monoclinic Hg₂Ge₂AsP₃ in C2, no. 5, Sb substituting for Ge, optimal growth conditions for forming the defect; r2SCAN with HSE06 band edges; formation energy with Fermi level in mid gap: 0.83 eV